Simulation summary

Calculations on PdBi (space group No. 63) with r²SCAN yield a unit cell volume (Z = 4) of 171.9 Å³. Calculations on TaOBr2 (space group No. 12) with r2SCAN+rVV10 yield a conventional cell volume (Z = 4) of 361.4 Å³. With r2SCAN+U, we obtain for MnAuF5 (space group No. 123) a unit cell volume of 124.0 Å³, a number of atoms in the cell of 7 and a volume per atom of 17.71 Å³. With r2SCAN+rVV10, we obtain for SrSi2O5 (space group No. 31) a unit-cell volume (16 atoms) of 218.4 Å³. Calculations on Li4Sr4Sb3As (space group No. 26) with r²SCAN yield a conventional cell volume (24 atoms) of 636.5 Å³ and a volume per atom of 26.52 Å³. With r²SCAN, we obtain for Rb2Rh4SiAs3 (space group P4mm) a cell volume of 227.2 Å³ and a number of formula units Z of 1. Calculations on W2RhZn (space group No. 129) with r²SCAN yield a unit-cell volume (8 atoms) of 117.5 Å³ and a volume per atom of 14.69 Å³. Calculations on BaSrZn3O5 (space group No. 38) with r²SCAN yield a unit cell volume of 295.5 Å³, a number of formula units Z of 2 and a volume per atom of 14.77 Å³. Calculations on Lu2CI (space group I41/amd) with r²SCAN yield a unit-cell volume of 346.1 Å³, a number of atoms in the cell of 16 and a volume per atom of 21.63 Å³. Calculations on Na2SrMnBr8 (space group No. 10) with r2SCAN+U+rVV10 yield a cell volume V (12 atoms) of 353.3 Å³ and a volume per atom of 29.44 Å³. With r²SCAN, we obtain for MgCu2Zn9 (space group I41/amd) a cell volume V (48 atoms) of 705.6 Å³. Calculations on Ba2HfZrN4 (space group No. 129) with r²SCAN yield a unit-cell volume of 289.4 Å³ and a number of atoms in the cell of 16.